DFT results

Mobile holes (h⁺) in hexagonal HfIr3B4 [P63/m] was studied in r2SCAN + spin-orbit coupling (remark: The undoped crystal's own electrons and holes change the coefficient by 10 μV/K or more up to 10²¹ per cm³ at 300 K, up to 10²¹ at 600 K and up to 10²¹ at 900 K, and the second set's often at heavier doping and lower temperature too. Those values, of which some even have their sign reversed, hang on the overlap, and on giving electrons and holes the same relaxation time. r2SCAN can close a real gap. HSE06 gives these bands no gap), where its (S²σ/τ)_max at T = 300 K equals 0.0019 ×10¹⁰ W/(m K² s), its (S²σ/τ)_max at T = 600 K equals 0.035 ×10¹⁰ W/(m K² s) and its (S²σ/τ)_max at T = 900 K equals 6.3e-06 ×10¹⁰ W/(m K² s).
Within r2SCAN, tetragonal CuGa3P2Se2 [P-4m2] (calculated at 600 K) is found to have a frequency at 50% cumulative lattice thermal conductivity for 100 nm grains of 69 cm-1 and a frequency at 90% cumulative lattice thermal conductivity for 100 nm grains of 123 cm-1.
rhombohedral MgCoZn2O6 [R3] (5 GPa) was studied in WC, where its net spin moment equals 0.30 μB per atom.
a Ta2Si contact on Si (111), with Er segregated at the interface was studied in r2SCAN with HSE06 band edges (remark: this method failed its lab check; 4f levels left out), where its E_c − E_F at the interface equals 0.33 eV and its E_F − E_v at the interface equals 0.79 eV.
Within DD-RSH-CAM, Nb on the Li site (Nb_Li) in cation-ordered rock-salt Li3NbO4 is found to have an ε(+4/+3) − E_v of 4.04 eV, an E_c − ε(+4/+3) of 3.33 eV, an ε(+3/+2) − E_v of 4.23 eV, an E_c − ε(+3/+2) of 3.14 eV, an ε(+2/+1) − E_v of 4.97 eV and an E_c − ε(+2/+1) of 2.40 eV.
Within r2SCAN, Zr3MnRu2 [P4/mmm] (remark: With all its spins parallel, the crystal lies 8.0 meV per spin above this order in r2SCAN, which is far less than in the model. So its spins don't follow the model, and none of these values can be relied on) is found to have an average on-site plus induced spin moment μ_s per Mn of 1.73 μ_B.
tetragonal SrMgIr2Si [P4/nmm] was studied in r2SCAN, where its ⟨q_Bader⟩(Sr) equals 1.37 e, its ⟨q_Bader⟩(Mg) equals 1.49 e, its ⟨q_Bader⟩(Ir) equals -2.02 e and its ⟨q_Bader⟩(Si) equals 1.17 e.
Within r2SCAN, monoclinic LiLa(CO3)2 [C2/c] is found to have an electron Fröhlich parameter α_e of 12.1, a Fröhlich α (holes) of 8.84 and a mean energy of the longitudinal polar phonons of 57 meV.
Within r2SCAN, a H interstitial (H_i) in a-O66.67Sn33.33 (arithmetic mean over sites, Fermi level at E_V, with respect to molecular H2) (remark: the same calculation in HSE06 failed its lab check; a learned potential made the glass; only 1 of 6 sites gave a value) is found to have a defect formation energy (q = -1) of 1.46 eV.
C replacing P (C_P) in tetragonal Ca4AsPO [I4mm] was studied in r2SCAN with HSE06 band edges, where its PL FWHM (300 K, electron capture, initial charge 0) equals 0.37 eV.
the trigonal Ho2O2Se (0001)/loellingite FeAs2 (010) interface was studied in r2SCAN+rVV10 with HSE06 band edges (remark: 4f levels left out), where its hole barrier from Ho2O2Se into FeAs2 equals 0.0497 eV and its electron barrier from FeAs2 into Ho2O2Se equals 1.69 eV.
the CsCl-type ScPd (110) surface was studied in r2SCAN, where its work function equals 3.61 eV.